Simulation summary

When ScBr2Cl [C2/m, #12] is calculated with r2SCAN+rVV10, the unit cell volume (16 atoms) is 464.6 Å³.
When AlPd2 [I4/mmm] is calculated with DFT (r2SCAN), the unit cell volume is 86.07 Å³, the number of atoms in the cell is 6 and the volume per atom is 14.34 Å³.
When Hf3VSi2 [Cmmm, #65] is calculated with hybrid DFT (HSE06), the unit cell volume is 206.8 Å³ and the number of atoms in the cell is 12.
We ran GFN1-xTB (tight binding) on Ga4PAs2Sb [Pm, #6] and found that its unit cell volume is 198.0 Å³ and its number of formula units Z is 1.
When Hg2GeSiAs4 [I-4] is calculated with mBEEF, the unit cell volume (16 atoms) is 391.9 Å³.
We ran DFT-PBEsol on Ag2CuTi [P3m1] and found that its unit cell volume is 61.49 Å³ and its number of formula units Z is 1.
We ran MACE-MPA-0 (machine-learned potential) on Nb4Ni4SiGe3 [I4mm, #107] and found that its unit cell volume is 345.8 Å³, its number of formula units Z is 2 and its volume per atom is 14.41 Å³.
We ran DFT (r2SCAN) on TaCo4Ge6 [I-42m, #121] and found that its unit cell volume is 317.6 Å³ and its number of formula units Z is 2.
When BiSbTe3 [R3m, #160] is calculated with rVV10, the unit cell volume (hexagonal axes, 15 atoms) is 526.9 Å³.
When BaCaZn2Sn2 [C2/m, #12] is calculated with DFT (r2SCAN) (remark: doubtful: it relaxed to a cell whose proportions differ from the given one's by over 8%), the unit cell volume is 335.5 Å³ and the number of formula units Z is 2.
We ran r2SCAN+rVV10 on ThOI2 [C2/m] and found that its unit cell volume (16 atoms) is 541.9 Å³.
When Ni5MnO4(BO3)2 [Pmc21] is calculated with r2SCAN+U, the unit cell volume (36 atoms) is 333.0 Å³.
When chalcopyrite CuAlSe2 [I-42d] is calculated with DFT (r2SCAN), the unit cell volume is 345.8 Å³ and the number of atoms in the cell is 16.
We ran DFT (r2SCAN) on AuO [I41/a] and found that its unit cell volume (Z = 16) is 457.0 Å³ and its volume per atom is 14.28 Å³.
We ran r2SCAN+U on AuVO4 [P-1] and found that its unit cell volume is 143.8 Å³ and its number of formula units Z is 2.
We ran r2SCAN+rVV10 on TaMo2Se6 [C2/m] and found that its unit cell volume (Z = 2) is 394.9 Å³.